PBEsol gives Ru1 Si3 Zr3 [C2/m] a unit cell volume of 471.4 Å³ and a number of atoms in the cell of 28. PET-MAD-S 1.6 (machine-learned potential) predicts that Al1 Ga2 In4 P7 [R3m] has a unit-cell volume (hexagonal axes) of 981.7 Å³, a number of atoms in the cell of 42 and a volume per atom of 23.37 Å³.